Computed values

ordered MgS0.6Se0.4 [I-4m2] by rMS-RPBEl → unit-cell volume (20 atoms) 498.0 Å³
InNiRhSc [F-43m] by PET-OMat-S (machine-learned potential) → unit-cell volume 260.0 Å³, number of formula units Z 4
VBrCl [P3m1] by HSE06+D3(BJ) (remark: not the ground state) → unit cell volume (3 atoms) 68.11 Å³
CoSnF8 [P-1] by r2SCAN+U → unit cell volume 133.4 Å³, number of atoms in the cell 10
orthorhombic perovskite InBiO3 [Pna2_1] by r2SCANh → volume of the conventional unit cell (20 atoms) 281.0 Å³, volume per atom 14.05 Å³
V2CaK3O8 [C2/m] by r2SCAN → conventional cell volume 448.8 Å³, number of formula units Z 2, volume per atom 16.03 Å³
Si5C3 [P-43m] by PBEsol → unit cell volume 100.1 Å³, number of atoms in the cell 8, volume per atom 12.51 Å³
NiLaO2 [C2/m] by r2SCAN+U → volume of the conventional unit cell (8 atoms) 145.0 Å³
IrNa2N [P3_112] by r2SCAN → volume of the conventional unit cell (Z = 9) 630.0 Å³, volume per atom 17.50 Å³
Cu2Ni [Fm-3m] by MACE-MPA-0 (machine-learned potential) → volume of the conventional unit cell 168.9 Å³, number of formula units Z 4
Al [Fm-3m] by PBEsol → unit cell volume 64.72 Å³, number of atoms in the cell 4
Mn2YSi2 [Fmmm] by r2SCAN+rVV10 → cell volume 313.6 Å³, number of atoms in the cell 20